Computed values

[PET-OMAD-S (machine-learned potential)] pyrite-type platinum dibismuthide: volume of the conventional unit cell (Z = 4) = 303.3 Å³
[PET-MAD-S 1.6+D3(BJ) (machine-learned potential)] Zn2CdMg3S6 (P3m1, #156): volume of the conventional unit cell (12 atoms) = 260.7 Å³
[r²SCAN] RuBiS (Pc, #7): volume of the conventional unit cell = 236.6 Å³, number of atoms in the cell = 12, volume per atom = 19.72 Å³
[GGA-PBEsol] InSc2C (R-3m, #166): volume of the conventional unit cell (hexagonal axes) = 216.1 Å³, number of formula units Z = 3
[r²SCAN] AlLa3O6 (Cmc2_1, #36): volume of the conventional unit cell = 621.2 Å³, number of atoms in the cell = 40
[r2SCAN+rVV10] CaB2Te4 (Cccm): volume of the conventional unit cell (28 atoms) = 737.5 Å³, volume per atom = 26.34 Å³
[r²SCAN] indium manganite (Cc, #9): volume of the conventional unit cell (20 atoms) = 225.6 Å³
[r2SCAN+rVV10] CuZn2AlS4 (I-4): volume of the conventional unit cell (16 atoms) = 300.0 Å³
[GGA-PBEsol] corundum-type diindium trioxide: volume of the conventional unit cell (hexagonal axes) = 383.7 Å³, number of atoms in the cell = 30
[r²SCAN] Cd2Pb3S3Se2 (Imm2): volume of the conventional unit cell (Z = 2) = 654.8 Å³
[r²SCAN] Ti5P3 (Pnma, #62): volume of the conventional unit cell = 469.1 Å³, number of atoms in the cell = 32, volume per atom = 14.66 Å³
[r²SCAN] zincblende boron monophosphide (F-43m, #216): volume of the conventional unit cell (8 atoms) = 93.43 Å³
[MACE-MPA-0+D3(BJ) (machine-learned potential)] lead zirconate titanate 50/50 (Amm2, #38): volume of the conventional unit cell (20 atoms) = 277.4 Å³, volume per atom = 13.87 Å³
[r²SCAN] SnAl2In (Fm-3m, #225): volume of the conventional unit cell = 350.2 Å³, number of formula units Z = 4, volume per atom = 21.89 Å³
[HISS] Sn2HgPb3Te6 (Amm2, #38): volume of the conventional unit cell (24 atoms) = 787.0 Å³
[Tersoff (force field)] SiGe (Iba2, #45): volume of the conventional unit cell = 313.6 Å³, number of atoms in the cell = 16, volume per atom = 19.60 Å³